[r²SCAN+U] triclinic Mn5NbO24P6 (P1): K_0 = 116 GPa
[r2SCAN meta-GGA] orthorhombic TiW (Cmmm): ω_max = 290 1/cm, arithmetic mean of the phonon frequencies = 171 1/cm, T_D derived from the average phonon frequency = 328 K, maximum phonon gap = 0 1/cm, ZPE = 31.8 meV/atom, c_v at 298 K = 0.202 J/g·K
[r2SCAN meta-GGA] tetragonal Ag4F10Te (I4/m): magnitude of the Ag spin magnetic moment with spin-orbit coupling = 0.32 μB, net spin magnetic moment including spin–orbit interaction = 1.94 μB per formula unit
[r²SCAN with HSE06 band edges] orthorhombic BaF4Mg (Cmc2_1) (remark: only lower bounds): n-type doping limit below the CBM = 0.85 eV
[r2SCAN meta-GGA] YCu9Si2 (I41/amd): 450 nm reflectance = 52 %, 550 nm reflectance = 54 %, 633 nm reflectance = 59 %, 650 nm reflectance = 59 %
[HSE06 hybrid DFT] AlAs, diffusion of the Si_Al-Va_Al complex, 2- charge state: migration barrier for 3D percolation = 2.44 eV, highest saddle-point energy for solute jumps = 2.44 eV
[r²SCAN+U] MnSc6O12 (R-3): m_e* = 1.20 m_0
[r2SCAN meta-GGA] tetragonal CoGaNbRh (I-4m2), neutral cobalt-on-niobium antisite, 32-atom simulation cell: average outward breathing displacement of the defect's nearest neighbours = -0.067 Å, maximum displacement of a host atom from its unrelaxed position = 0.129 Å
[r²SCAN+rVV10 with HSE06 band edges] fcc Al (100) on a rock-salt MgO (100) substrate (remark: this method failed a lab check: a barrier's change between two metals on one substrate): Schottky barrier to the conduction band = 3.49 eV, Schottky barrier to the valence band = 3.21 eV
[r2SCAN meta-GGA] hexagonal C2NbSc (P6_3/mmc): Nb–C nearest-neighbor distance = 2.24 Å, Sc–C nearest-neighbor distance = 2.31 Å
[the study of adsorption in HSE06+D4 (starting from r²SCAN's structures)] triclinic DyMo4Se8Tc2(10-1) surface (P-1): HSE06+D4 adsorption energy of hydrogen = -0.48 eV
[r²SCAN+rVV10] CuTiPS5 (P-1): effective mass of holes in the a direction = 0.84 m_0, hole mass m_h at 18° off the b-axis = 41 m_0
[r2SCAN meta-GGA] Ba0.125Sr0.875Cu2O2 (I4_1/amd), random alloy: ΔE_mix = 1.2 meV/atom, Ω (regular solution model) = 0.053 eV per shared site, crystal density = 5.67 g/cm^3, volume in excess of the Vegard's law prediction = 0.0 %
[HSE06 hybrid DFT] TaW4Mo (P21/m): density of states within about 0.4 eV of the Fermi energy = 0.331 states/eV per atom
[r²SCAN+rVV10] orthorhombic FH(010) surface (Cmc2_1): surface formation energy = 0.2 J/m2
[r²SCAN with HSE06's shift] glassy Ge47Si13Sb9Te31 (remark: a learned potential made the glass): n at 1550 nm = 4.554
[r2SCAN meta-GGA] tetragonal C4Nb4Sc (I4/m): shear modulus μ = 158 GPa, elastic modulus = 384 GPa, Poisson ratio (ν) = 0.22, crystal density = 6.73 g/cm^3, bulk modulus B = 224 GPa, universal anisotropy index A^U = 0.17
[r2SCAN meta-GGA] tetragonal AlHfRu2 (P4/mmm): ρλ figure of merit along the worst transport axis = 12.4 ×10⁻¹⁶ Ω m²
[r2SCAN meta-GGA] monoclinic Au6Ba2BiPt (C2/m): average volume per atom = 26 A^3/atom
[r²SCAN+rVV10] In0.756Al0.244As (F-43m), random alloy: ⟨d_NN(In–As)⟩ = 2.63 Å, ⟨d_NN(Al–As)⟩ = 2.48 Å
[PBEsol+DMFT] TiAl2 (I41/amd), -1.5% biaxial strain in the (001) plane: long-time d-shell moment in the paramagnet (maximum over sites) = 0.082 μB, largest instantaneous d-shell moment m_inst = 1.652 μB, effective mass enhancement = 1.141
[r2SCAN meta-GGA] tetragonal MgSbZr (P4/nmm): elastic stiffness constant C11 = 115 GPa, elastic stiffness constant C12 = 54.4 GPa, elastic stiffness constant C13 = 43.6 GPa, elastic stiffness constant C33 = 161 GPa, elastic stiffness constant C44 = 40.1 GPa, elastic stiffness constant C66 = 58.2 GPa
[r²SCAN + SOC] Ba2LaSnS5 (Cmc21) (remark: The undoped crystal's own electrons and holes change the coefficient by 10 μV/K or more up to 10²¹ per cm³ at 300 K, up to 10²¹ at 600 K and up to 10²¹ at 900 K, and the second set's often at heavier doping and lower temperature too. Those values, of which some even have their sign reversed, hang on the overlap, and on giving electrons and holes the same relaxation time. r2SCAN can close a real gap. HSE06 gives these bands no gap): σ_cc/τ at zero doping and T = 300 K = 2.1 ×10¹⁸ per Ω m s, σ_cc/τ at zero doping and T = 600 K = 2.1 ×10¹⁸ per Ω m s, σ_cc/τ at zero doping and T = 900 K = 2.2 ×10¹⁸ per Ω m s
[r²SCAN+rVV10] monoclinic C14H12Br2O2 (C2/c): effective mass m_n* for electrons 5° away from the c axis = 3.3 m_0, electron effective mass m* along a direction tilted 5° from the reciprocal axis a* = 8.4 m_0, electron effective mass m_e* along the b direction = 10 m_0